DFT results

| Formula | Space group | Case | Theory | Remark | Result | lab value |
|---|---|---|---|---|---|---|
| Y₃ScS₆ | P2₁/m | - | HSE06 + spin-orbit coupling | - | undoped carriers of each sign (900 K) 9.4e+14 per cm³ | - |
| V₃O₂F₆ | P-1 | - | r2SCAN+U | - | energy of formation -2.9 eV/atom | - |
| Ti₅Te | C2/m | - | DFT (PBEsol) | - | lowest optical phonon at the zone centre (negative if imaginary) 109.5 cm⁻¹ | - |
| amorphous 58.6ZnO·25.1HfO₂·11.5ZrO₂·4.7In₂O₃ | - | - | r2SCAN+rVV10 | a learned potential made the glass | electronic dielectric constant 4.16; static dielectric constant 16.9 | - |
| Pd2MnSn | Fm-3m | - | r2SCAN meta-GGA | - | energy of formation -0.5 eV/atom | - |
| Na₂RaCoV₂O₈ | P-3 | - | r2SCAN+U | - | energy above hull 0.0 meV/atom; density 4.89 g/cm³; formation energy with spin-orbit coupling -2.433 eV/atom | - |
| Zr₂AuZn | Amm2 | - | r2SCAN meta-GGA | - | field gradient Vzz (Zn) 6.65 ×10²¹ V/m²; field gradient's asymmetry (Zn) 0.05; quadrupole coupling size (Zn) 19.6 MHz; highest NQR line (Zn) 5.88 MHz | - |
| Ti₃NbIn | Cmcm | - | r2SCAN meta-GGA | - | mean Bader charge (Ti) 0.71 e; mean Bader charge (Nb) -1.01 e; mean Bader charge (In) -1.13 e | - |
| LaY3As4 | Cmmm | - | r2SCAN+rVV10 | - | nearest neighbours (Y–As) 2.90 Å; nearest neighbours (La–As) 3.00 Å | - |
| TaRh | P2/m | - | DFT (PBEsol) | - | volume 15 Å³/atom | - |
| Ca₂Cr₂O₇ | C2/m | - | r2SCAN+U | - | isochoric specific heat at 298 K 0.708 J/(g K) | - |
| In₄N₂PAs | Cm | - | DFT-LDA | doubtful: it includes the strain energy of another functional's geometry | energy of formation -0.1 eV/atom | - |
| Cs2TlCrBr6 | Fm-3m | - | r2SCAN+U+rVV10 | - | mean Bader basin volume (Cs) 41.1 Å³; mean Bader basin volume (Tl) 27.8 Å³; mean Bader basin volume (Cr) 10.2 Å³; mean Bader basin volume (Br) 38.1 Å³ | - |
| EuOsIrSi2 | I-4m2 | - | r2SCAN meta-GGA | - | reflectance (450 nm) 40 %; reflectance (550 nm) 42 %; reflectance (633 nm) 41 %; reflectance (650 nm) 41 % | - |
| RbTbZnTe₃ | Cmcm | - | r2SCAN+rVV10 and r2SCAN | - | hole Frohlich coupling 1.57; hole polaron binding 27 meV; hole polaron mass 0.57 m_e; mean longitudinal polar phonon 17 meV | - |
| C₄H₇N₈NaO₃ | P-1 | - | r2SCAN+rVV10 | - | electrons per atom (filled shells, C 2p) 2.4; band centre from the valence band top (filled shells, C 2p) -5.79 eV; electrons per atom (filled shells, O 2p) 4.9; band centre from the valence band top (filled shells, O 2p) -3.11 eV; electrons per atom (filled shells, N 2p) 3.4; band centre from the valence band top (filled shells, N 2p) -4.21 eV | - |
| pyrite-type ruthenium disulphide | - | - | r2SCAN meta-GGA | - | bulk modulus 183 GPa | - |
| Al(111) [Fm-3m]/MgI₂(0001) [P-3m1] stack | - | - | r2SCAN+rVV10 | - | shortest distance across 3.73 Å; interface dipole 0.272 eV | - |
| baddeleyite (zirconium dioxide) | - | chlorine replacing oxygen paired with lanthanum replacing zirconium (Cl_{O}–La_{Zr}) | PBE0 | - | transition level above valence band (+4/+2) 0.89 eV; transition level above valence band (+2/0) 1.09 eV; transition level above valence band (0/-1) 5.31 eV | - |
| Sr₂HfNbO₆ | P4/mmm | - | MACE-MPA-0 (machine-learned potential) | - | energy of formation -3.2 eV/atom | - |
| HfPd₃ | Pm-3m | - | r2SCAN meta-GGA | - | elastic constant (C11) 292 GPa; elastic constant (C12) 149 GPa; elastic constant (C44) 107 GPa | - |
| beta-Fe2O(PO4) | I41/amd | - | r2SCAN meta-GGA | - | energy above hull 0.0 meV/atom; cohesive energy 5.37 eV/atom; density 4.14 g/cm³ | Fe2O(PO4) (α, Pnma): density 4.039 g/cm³ (single crystal) |
| Mg₂Ge₂As₃P | C2 | electron transport | r2SCAN + spin-orbit coupling | - | Seebeck coefficient at 300 K (doping 1e+18 per cm³) -383 μV/K; Seebeck coefficient at 300 K (doping 1e+19 per cm³) -250 μV/K; Seebeck coefficient at 300 K (doping 1e+20 per cm³) -159 μV/K; Seebeck coefficient at 300 K (doping 1e+21 per cm³) -67 μV/K | - |
| ZnIn₂Se₂S₂ | P1 | - | r2SCAN + spin-orbit coupling | - | undoped conductivity over relaxation time (best conducting, 900 K) 0.00020 ×10¹⁸ per Ω m s; undoped conductivity over relaxation time (second, 900 K) 0.00016 ×10¹⁸ per Ω m s; undoped conductivity over relaxation time (third, 900 K) 0.00013 ×10¹⁸ per Ω m s | - |
| Ag6BrF7 | R3 | - | r2SCAN meta-GGA | - | mean Bader basin volume (Ag) 17.8 Å³; mean Bader basin volume (Br) 22.0 Å³; mean Bader basin volume (F) 13.4 Å³ | - |
| Sn₂Ge₂O₇ | P-1 | - | r2SCAN meta-GGA | - | gap slope with pressure 49.0 meV/GPa; computed gap slope with log volume -4.04 eV; computed least direct gap slope with log volume -3.95 eV; hydrostatic bulk modulus 82.5 GPa | - |
| C₆H₇ClINO₄ | P-1 | - | r2SCAN+rVV10 | - | distance to the next valence band 0.01 eV | - |
| Ni3Si4 | C2/m | - | GAM | - | reflectance at 589 nm 51.93 %; refractive index at 589 nm 3.310; extinction coefficient at 589 nm 2.994; refractive index at 193 nm 1.556; extinction coefficient at 193 nm 2.691 | - |
| LaPd₃S₄(111) | Pm-3n | - | r2SCAN meta-GGA | - | work function 4.4 eV | - |
| GdIr₂ | Fd-3m | - | r2SCAN meta-GGA | - | mean Bader charge (Gd) 1.58 e; mean Bader charge (Ir) -0.79 e | - |
| YNiRh₂B | P4/mmm | - | r2SCAN meta-GGA | metallic, and in good metals electrons carry most of the heat | bulk over shear modulus 2.26; longitudinal sound speed 5.83 km/s; transverse sound speed 3.08 km/s; mean sound speed 3.44 km/s; Debye temperature 426 K; minimum lattice thermal conductivity 1.2 W/(m K) | - |
| Ca₂VN₃ | C2/c | electron transport | r2SCAN + spin-orbit coupling | - | Seebeck coefficient at 600 K (doping 1e+18 per cm³) -726 μV/K; Seebeck coefficient at 600 K (doping 1e+19 per cm³) -528 μV/K; Seebeck coefficient at 600 K (doping 1e+20 per cm³) -330 μV/K; Seebeck coefficient at 600 K (doping 1e+21 per cm³) -139 μV/K | - |